PBEsol+DMFT run on CuO2F (#20), -1% biaxial strain in the (001) plane finished: Sommerfeld coefficient = 2.320 mJ/(mol K²)
DFT (r2SCAN) run on VMnFe2 (#216) finished: energy above hull (E_hull) = 63 meV/atom, atomization energy per atom = 4.37 eV per atom, density of states at the Fermi level = 0.64 per eV per atom, unenhanced Sommerfeld coefficient γ = 6.04 mJ/(mol K²), calculated density = 7.34 g/cm3
DFT (r2SCAN) run on FeNi12Pt3 (#123) finished: energy above hull (E_hull) = 12 meV/atom, atomization energy per atom = 4.94 eV per atom, density of states at the Fermi level = 1.11 per eV per atom, unenhanced Sommerfeld coefficient γ = 41.9 mJ/(mol K²), calculated density = 12 g/cm3, formation enthalpy with spin-orbit coupling = -0.092 eV per atom
r2SCAN, quasi-harmonic to first order, at constant pressure, with the electrons' part, if any run on Ca3Ga4O9 (#35) finished: heat capacity at constant pressure at room temperature (r2SCAN) = 310 J/(mol K)
DFT (r2SCAN) run on Mg2CuAuSb2 (#6) finished: energy above hull (E_hull) = 4 meV/atom, atomization energy per atom = 3.04 eV per atom, density of states at the Fermi level = 0.09 per eV per atom, unenhanced Sommerfeld coefficient γ = 1.20 mJ/(mol K²), calculated density = 7.20 g/cm3, formation enthalpy with spin-orbit coupling = -0.413 eV per atom
DFT (r2SCAN) run on La6CoRuSn2 (#139) finished: energy above hull (E_hull) = 68 meV/atom, atomization energy per atom = 4.63 eV per atom, density of states at the Fermi level = 0.60 per eV per atom, unenhanced Sommerfeld coefficient γ = 14.1 mJ/(mol K²), calculated density = 6.67 g/cm3, formation enthalpy with spin-orbit coupling = -0.514 eV per atom
harmonic phonons (r2SCAN+rVV10, with PBEsol+U's Born charges) run on BaMn2OTe2 (Imm2) finished: first phonon band gap edge ratio from r2SCAN (upper/lower, 1 when there is no gap) = 1.17, zero-point vibrational energy (ZPVE) from the r2SCAN meta-GGA = 30.8 meV/atom, DFT (r2SCAN) vibrational entropy at T = 298 K = 226.8 J/(mol K), C_V(298 K) from r2SCAN harmonic phonons = 138.6 J/(mol K)
r2SCAN+rVV10 run on amorphous AlTiBaOx (Al:Ti:Ba = 68:19:13) (remark: a learned potential made the glass) finished: vibrational entropy S_vib at room temperature = 1.95 k_B per atom, zero-point vibrational energy = 82.8 meV/atom
r2SCAN+rVV10 run on CaPtBi2 (#129) finished: energy above hull (E_hull) = 64 meV/atom, atomization energy per atom = 3.95 eV per atom, density of states at the Fermi level = 0.41 per eV per atom, unenhanced Sommerfeld coefficient γ = 3.84 mJ/(mol K²), calculated density = 10.56 g/cm3, formation enthalpy with spin-orbit coupling = -0.541 eV per atom
PBEsol+DMFT run on TiVS3(100) surface (#11), 11.4 Å film finished: Sommerfeld coefficient = 29.145 mJ/(mol K²)
DFT (r2SCAN) run on Nb2MoGe6 (C222) finished: energy above hull (E_hull) = 36 meV/atom, atomization energy per atom = 4.87 eV per atom, density of states at the Fermi level = 0.29 per eV per atom, unenhanced Sommerfeld coefficient γ = 6.21 mJ/(mol K²), calculated density = 8.38 g/cm3
DFT (r2SCAN) run on YMg2Ga9 (P4/mmm) finished: energy above hull (E_hull) = 87 meV/atom, atomization energy per atom = 2.95 eV per atom, density of states at the Fermi level = 0.37 per eV per atom, unenhanced Sommerfeld coefficient γ = 10.3 mJ/(mol K²), calculated density = 5.81 g/cm3